Simulation summary

crystal  space group  method  remark  mixing enthalpy with respect to P2/m Rb$_{2}$LaBiTe$_{4}$ and P2/m Rb$_{2}$LaBiS$_{4}$ [meV/atom]
BiLaRb$_{2}$S$_{2}$Te$_{2}$  P2/m, monoclinic  DFT-HSE06  doubtful: the cell and its end members may not have kept one structure  36.86